[DFT-HSE06] Ga2TiO5 [Pnma]: computed band-gap energy = 3.0 eV
[r²SCANh] Al15Cu16SbSe16S16 [C2]: computed band gap including spin-orbit coupling = 1.84 eV, crystallographic density Dx = 4.26 g/cm³, energy relative to the most stable decomposition products = 32 meV/atom
[DFT-r2SCAN] ordered K1.5Na0.5NO3 [P-3m1]: me* (∥ ab) = 12 m0, effective mass of electrons along the crystallographic c axis = 6.5 m0
[DFT-HSE06] KMoCl6 [Cm]: computed band-gap energy = 1.4 eV
[DFT-r2SCAN] Hf4Sc3N8 [R-3m]: total magnetic moment per atom = 0.0 μB/atom
[r²SCAN+rVV10] C10H20I2Si2 [P-1]: effective hole mass along a direction 9° from the a axis = 1.2 m0, mh* (10° from b) = 4.5 m0
[r²SCAN+rVV10] W(110) coating on Ta2O5(111) (remark: this method failed a lab check: a work of adhesion's change between two substrates): W_sep = 1.81 J/m², adhesion work (no more than twice the surface energy of the metal) = 1.81 J/m², equilibrium wetting angle θeq = 122 deg
[DFT-HSE06] MgZn2BeO4 [I-42m]: computed direct band gap = 3.97 eV, crystallographic density Dx = 4.56 g/cm³, energy relative to the most stable decomposition products = 79 meV/atom
[PBEsol+DMFT] CuSrF4 [Cmcm]: largest local d moment surviving at long times in the paramagnet = 0.956 μB, maximum short-time (τ = 0) d-shell moment = 0.979 μB
[HSE06+D3(BJ)] NbOBr2 [C2]: computed band-gap energy = 1.8 eV
[PET-OMat-S (machine-learned potential)] VCdO3 [Cmcm]: lowest optical-branch frequency at the BZ center (negative for an imaginary mode) = 71.95 1/cm
[r²SCAN+rVV10] VW4Se10 [R3m]: elastic stiffness constant C11 = 191 GPa, elastic stiffness constant C12 = 44.0 GPa, elastic stiffness constant C13 = 13.3 GPa, elastic stiffness constant C33 = 44.4 GPa, elastic stiffness constant C44 = 13.5 GPa, elastic stiffness constant C14 = -3.5 GPa